Computed values

According to HSE12s, rhombohedral potassium niobate (R3m) ((11-20)-plane biaxial strain: +2%) has a computed band gap Eg of 3.95 eV.
According to r2SCAN meta-GGA, Ta₆RuRh (I4/mmm) has an abs. cross section per particle volume (small sphere in water, 400–700 nm) of 13 μm²/μm³ and an abs. cross section per particle volume (small sphere in water, 700–1350 nm) of 3.6 μm²/μm³.
At the r2SCAN meta-GGA level, the MgNb₂O₄(1 1 0) surface (Pbcm) (2 Nb termination above 3 O) shows a computed surface gap of 0.21 eV.
At the r²SCAN+rVV10 level, K₄Sc₃UTe₈ (R-3m) shows a dNN(Sc–Te) of 2.97 angstrom, a dNN(U–Te) of 3.12 angstrom and a dNN(K–Te) of 3.37 angstrom.
At the r²SCAN+U level, Ba3Mo2O8 (C2) (remark: Some of its fitted couplings may be false, so none of these values can be relied on) shows a Néel point of 2.5 K, a mean-field ordering temperature of 4.2 K, a Curie–Weiss temperature of -1.9 K, a bandwidth of spin-wave excitations of 2.8 meV, a max. magnon speed of 1.1 km s⁻¹ and a slowest magnon speed of 0.51 km s⁻¹.
At the r2SCAN meta-GGA level, the Ca₂RhAl₃(0001) surface (P6₃/mmc) (half a layer of Rh termination above Ca) shows an E_vac − EF of 2.26 eV.
At the r2SCAN meta-GGA level, La₄CuIn₃ (P4/mmm) shows a shear modulus G of 20.7 GPa, a Young's modulus of 54.5 GPa, a Poisson's ratio σ of 0.32, a density of 6.86 g/cm^3 and a bulk modulus of 49.7 GPa.
At the r²SCAN + spin-orbit coupling level, ordered GeTe₀.₈₇₅Se₀.₁₂₅ (R3m) (remark: The undoped crystal's own electrons and holes change the coefficient by 10 μV/K or more up to 10¹⁸ per cm³ at 600 K and up to 10¹⁹ at 900 K, and the second set's often at heavier doping and lower temperature too. Those values hang on the gap, and on giving electrons and holes the same relaxation time. r2SCAN usually makes a gap too narrow. HSE06 gives these bands a gap of 0.52 eV) shows an intrinsic Seebeck coefficient along the a axis at 300 K of 422 μV/K, an intrinsic Seebeck coefficient along the a axis at 600 K of 276 μV/K, an intrinsic Seebeck coefficient along the a axis at 900 K of 182 μV/K, an intrinsic Seebeck coefficient along the c axis at 300 K of -286 μV/K, an intrinsic Seebeck coefficient along the c axis at 600 K of -112 μV/K and an intrinsic Seebeck coefficient along the c axis at 900 K of -56 μV/K.
According to r²SCAN + spin-orbit coupling, TlBS3 (Cc) has a spin splitting ΔEVB of 0.00 meV and a CB spin splitting of 40 meV.
At the DFT (PBEsol) level, ordered Ba₂Sn₀.₅Si₀.₅Se₄ (Pm) (using the Ba₄SnSiS₈ cell parameters) shows a wavenumber of the lowest-lying optical phonon at the Brillouin zone centre (negative if imaginary) of 40.41 cm-1.
According to r2SCAN meta-GGA, MgZr₂Al (P4/mmm) has an abs. cross section per particle volume (small sphere in water, 400–700 nm) of 17 μm²/μm³ and an abs. cross section per particle volume (small sphere in water, 700–1350 nm) of 6.2 μm²/μm³.
According to r2SCAN meta-GGA, Rh₄Ir₅ (I4/mmm) has an absorptive part of the interband relative permittivity at 0.5 eV of 203, an absorptive part of the interband relative permittivity at 0.75 eV of 85, an absorptive part of the interband relative permittivity at 1 eV of 58, an absorptive part of the interband relative permittivity at 1.25 eV of 48, an absorptive part of the interband relative permittivity at 1.5 eV of 44 and an absorptive part of the interband relative permittivity at 2 eV of 38.
At the HSEsol level, sulvanite-type copper niobium sulfide shows a net spin moment of 0.00 Bohr magnetons per atom.
At the r²SCAN + spin-orbit coupling level, Ta2Ni3S8 (Pbam) (remark: The undoped crystal's own electrons and holes change the coefficient by 10 μV/K or more up to 10¹⁹ per cm³ at 600 K and up to 10²⁰ at 900 K, and the second set's often at heavier doping and lower temperature too. Those values, of which some even have their sign reversed, hang on the gap, and on giving electrons and holes the same relaxation time. r2SCAN usually makes a gap too narrow) shows an intrinsic Seebeck coefficient along the a axis at 600 K of -223 μV/K, an intrinsic Seebeck coefficient along the a axis at 900 K of -248 μV/K, an intrinsic Sbb(900 K) of -187 μV/K, an intrinsic Seebeck coefficient along the c axis at 600 K of -548 μV/K and an intrinsic Seebeck coefficient along the c axis at 900 K of -374 μV/K.
At the G₀W₀@r²SCAN level, Po₃Te₂ (R-3m) (start: r²SCAN) shows an inelastic lifetime τ of 2 eV electrons in the G0W0 approximation of 4.6 fs, a G0W0 electron inelastic scattering length at 2 eV of 5.0 nm, a G0W0 hole lifetime at 2 eV of 6.2 fs, a G0W0 hole inelastic mean free path at 2 eV of 8.5 nm and a G0W0 electron inelastic scattering length at 5 eV of 6.0 nm.
According to HSE06 hybrid DFT, Zn₄Sn₂O₇(O₃) (Imm2) has a computed minimum direct band gap of 2.49 eV.
At the HSE06 hybrid DFT level, a selenium dopant on a gallium site in amorphous InGaZnO₄ (site-to-site average) (remark: this method failed its lab check; a learned potential made the glass) shows a U_eff (q = +2) of -0.93 eV and a U_eff (q = +1) of 2.83 eV.
According to HSE06 hybrid DFT, AgPbF₆ (P-1) has a DOS within ~0.2 eV of EF of 0.304 states/eV per atom.
According to r2SCAN meta-GGA, LaScPt2Ga2 (P-3m1) has an absolute value of the nuclear quadrupole coupling constant of scandium of 6.24 MHz, a highest zero-field quadrupole resonance frequency of the Sc nuclei of 1.34 MHz, a main component Vzz of the EFG tensor at Ga of 12.8 ×10²¹ V/m², an electric field gradient asymmetry η at the gallium nucleus of 0.00, an absolute value of the nuclear quadrupole coupling constant of gallium of 52.8 MHz and a highest zero-field quadrupole resonance frequency of the Ga nuclei of 26.4 MHz.
According to r²SCAN+rVV10 with HSE06 band edges, Se vacancy in AgCuCdSnSe4 (I-4) (in the growth that favours it most) (remark: further charges may be stable) has a defect formation energy of the +2 charge state for EF at the valence band edge of 2.28 eV and a defect formation energy of the 0 charge state for EF at the valence band edge of 1.68 eV.
At the HSE06, with r²SCAN's spin-orbit correction level, MgSn₂O₅ (Cmcm) (wavelength: 266, thickness: 1000, diameter: 30, bias: 2, gap: HSE06, bands: semilocal) shows a computed photodiode Eg of 3.68 eV.
According to PET-OMat-S (machine-learned potential), ZrMoZn₄ (F-43m) ((111)-plane biaxial strain: -0.5%) has a wavenumber of the lowest-lying optical phonon at the Brillouin zone centre (negative if imaginary) of 80.04 cm-1.
At the HSE06 hybrid DFT level, the SrIrCoO₆(11-20) surface (P312) (thickness t = 10.1 Å) shows a maximum site-projected spin moment of 2.063 μ_B.
According to HSE06 hybrid DFT, ScRh₃B₂ (P6/mmm) has a DOS within ~0.4 eV of EF of 0.299 states/eV per atom.
According to the RPA on formation and cohesion (on r²SCAN's orbitals), silver copper sulfide (Cmcm) has a formation energy from exact exchange plus RPA correlation (EXX+RPA) of -0.18 eV/atom and a RPA cohesive energy of 3.09 eV/atom.
At the r2SCAN meta-GGA level, YbCuAl₂ (R-3m) shows a total DOS at the Fermi energy calculated with SOC of 1.18 per eV per atom.
At the DFT (PBEsol) level, a neutral titanium-on-copper antisite defect in Ti₂CuAl (Pmmm) (supercell size: 32 atoms) shows a DOS within ~0.4 eV of EF of 0.959 states/eV per atom.
According to r²SCAN+U+rVV10, CsTlFe₂Cl₈ (C2/m) has a mean atoms-in-molecules (AIM) basin volume for Cs of 38.6 Å³, a mean atoms-in-molecules (AIM) basin volume for Tl of 32.6 Å³, a mean atoms-in-molecules (AIM) basin volume for Fe of 11.2 Å³ and a mean atoms-in-molecules (AIM) basin volume for Cl of 33.3 Å³.
At the BEEF-vdW level, TaCoRh (C2/m) (-1.5% biaxial strain in the (001) plane, other dimensions held) shows a DOS within ~0.2 eV of EF of 0.764 states/eV per atom, a strain energy of 11.98 meV per atom and an average in-plane stress (tensile positive) of -8.978 GPa.
At the BEEF-vdW level, ordered YTe₀.₂₅S₀.₇₅ (Cmmm) shows a DOS within ~0.4 eV of EF of 0.400 states/eV per atom.
At the r²SCAN+rVV10 level, HgReF₆ (P-1) shows a net spin moment of 0.12 Bohr magnetons per atom.
At the revTPSS level, GeAsSe (Pnna) shows a computed band gap Eg of 1.68 eV.